First-principles data

PBE+U run on NaTl2MnF6 (No. 139) finished: total magnetic moment = 0.00 μB per formula unit
r2SCAN+rVV10 run on α-SnS (Pnma) finished: total magnetic moment = 0.00 μB per formula unit